Q: What does r2SCAN give for Cs2La2SSe3 in P3m1 (+1.5% biaxial strain in the (0001) plane)?
A: The low-frequency dielectric constant is 12.

Q: What does r2SCAN give for Ti₁₁Ba₄O₂₆ in P1?
A: The low-frequency dielectric constant is 39.

Task: estimate the r2SCAN result for aragonite-type BaCO₃.
Answer: low-frequency dielectric constant 7
When BaCO3 (Pnma) is measured, the static permittivity is 8.5 (at 167 kHz).

Task: estimate the PBEsol result for InSc₂YN₄ in Pmmm (remark: doubtful).
Answer: low-frequency dielectric constant 162

Task: estimate the r2SCAN0 result for calcite-type MgCO₃.
Answer: low-frequency dielectric constant 6
When it is measured, the static permittivity is 8.1 (291 K, at 200 kHz).

Task: estimate the r2SCAN result for Bi₂HfBaO₈ in C2/m (remark: doubtful).
Answer: low-frequency dielectric constant 20

Q: What does r2SCAN and r2SCAN+rVV10 give for InAsS₄ in I4̄?
A: The low-frequency dielectric constant is 9.

Q: What does PBEsol give for K2HfTeO6 in Fm-3m (-2.4% uniaxial strain along [001])?
A: The low-frequency dielectric constant is 17.

Q: What does r2SCAN, with HSE06's ε∞ give for MnZn₃S₄ in I4̄2m?
A: The low-frequency dielectric constant is 8.

Q: What does r2SCAN give for SnSr₂S₃F₂ in Pnma?
A: The low-frequency dielectric constant is 10.

Q: What does r2SCAN and r2SCAN+rVV10 give for ScCuBaTe₂Se in Cmcm?
A: The low-frequency dielectric constant is 20.

Q: What does r2SCAN+U and HSE06 give for Sn₂NiF₆ in C2/c?
A: The low-frequency dielectric constant is 12.

Task: estimate the PBEsol result for Ag₂La₂Sr₂SeS₅ in Cm (remark: doubtful).
Answer: low-frequency dielectric constant 17

Q: What does r2SCAN+U and HSE06 give for MnWF6 in R-3?
A: The low-frequency dielectric constant is 6.

Task: estimate the r2SCAN+D3(BJ)-ATM result for InTaO4 in F-43m.
Answer: low-frequency dielectric constant 4

Task: estimate the r2SCAN and r2SCAN+rVV10 result for ordered Mg₀.₈Cd₀.₂Se in P3m1.
Answer: low-frequency dielectric constant 7

Task: estimate the LDA result for Al2AsSbO8 in Cmmm.
Answer: low-frequency dielectric constant 11

Task: estimate the r2SCAN result for AuRb₂F in R3̄m.
Answer: low-frequency dielectric constant 7

Q: What does r2SCAN give for MoMg₃O₆ in R3̄?
A: The low-frequency dielectric constant is 27.

Task: estimate the HSE06+D3 result for zincblende GaP in F4̄3m.
Answer: low-frequency dielectric constant 11
In the lab, GaP (F-43m) shows a static permittivity of 11.1 (cubic).

Q: What does r2SCAN and r2SCAN+rVV10 give for Cd₃Cs₇Br₁₃ in I4/mcm?
A: The low-frequency dielectric constant is 7.

Q: What does PBEsol give for Al₂GaPAs₂ in I4̄m2?
A: The low-frequency dielectric constant is 12.

Q: What does r2SCAN and r2SCAN+rVV10 give for Sn2Se3S in Pm?
A: The low-frequency dielectric constant is 16.

Task: estimate the r2SCAN result for TiGa₂O₅ in C2/c.
Answer: low-frequency dielectric constant 68